crystal	symmetry	functional	result
CsNpF5	C2/c	DFT-r2SCAN	unit cell volume 764.1 Å³; number of atoms in the cell 28
BaGaAs	P3m1	PET-OMAD-S (machine-learned potential)	unit cell volume 82.47 Å³; number of formula units Z 1
AsGaO4	C222_1, No. 20	r2SCAN-L	unit cell volume 348.2 Å³; number of atoms in the cell 24; volume per atom 14.51 Å³
AlTi	Pmmm, No. 47	DFT-PBEsol	unit cell volume (Z = 3) 97.93 Å³